Simulation summary

crystal & symmetry & case & method & remark & thermopower at 900 K for a doping level of 1e+19 cm⁻³ [μV K⁻¹] & thermopower at 900 K for a doping level of 1e+20 cm⁻³ [μV K⁻¹] & thermopower at 900 K for a doping level of 1e+21 cm⁻³ [μV K⁻¹] \\
\hline
beta-K2Te2 & P63/mmc & holes & r2SCAN + SOC & The undoped crystal's own electrons and holes change the coefficient by 10 μV/K or more up to 10¹⁹ per cm³ at 900 K, and the second set's often at heavier doping and lower temperature too. Those values hang on the gap, and on giving electrons and holes the same relaxation time. r2SCAN usually makes a gap too narrow. HSE06 gives these bands a gap of 1.19 eV & 395 & 222 & 85 \\